Crystal  Symmetry  Theory  Remark  Net moment [μB/formula unit]
Ag2CdSiTe4  I-42m  r2SCAN+rVV10  -  0.00
Mg2P3O6F7  R32, #155  PBE  -  0.00
RuNbO4  Cmmm, #65  LDA  -  0.75
VHfSSe3  Pm  PBE+D3(BJ)  another spin order may be lower  1.11
Ta6In3C4  P-3m1, #164  r²SCAN  -  0.00
VPd15Sn4  P4/mmm, #123  r²SCAN  -  0.00
AgCuReCl6  R3, #146  r2SCAN+rVV10  -  0.00
SrPbRu2O6  Fm-3m, #225  PBEsol+U  doubtful; another spin order may be lower  3.49